Simulation summary

Ga4SbAs3 (space group P-43m) by PET-OMat-S (machine-learned potential) => cell volume 202.8 Å³, number of formula units Z 1
AlIn2Ga3Sb6 (space group P31m) by PBE+D4 => volume of the unit cell (Z = 1) 372.9 Å³
BaMoWO6 (space group P312) by GGA-PBEsol => unit-cell volume 136.7 Å³, number of atoms in the cell 9
SrZn4Ga3 (space group P4/mmm) by r²SCAN => volume of the unit cell (8 atoms) 151.7 Å³
zinc-blende GaN (space group F-43m) by r²SCAN => unit cell volume 90.96 Å³, number of atoms in the cell 8
SrCaY2Au4Zn4 (space group C2/m) by MACE-MPA-0 (machine-learned potential) => cell volume 550.2 Å³, number of atoms in the cell 24
GaAlSbBi (space group Pmm2) by rev-vdW-DF2 => conventional cell volume 126.9 Å³, number of formula units Z 1
α-MgSO4 by SevenNet-0 (machine-learned potential) => unit cell volume (24 atoms) 276.0 Å³, volume per atom 11.50 Å³